amorphous Si oxynitride with 29% N by r2SCAN+rVV10 (remark: a learned potential made the glass; the cells have voids) => electronic dielectric constant 2.60, static dielectric constant 4.87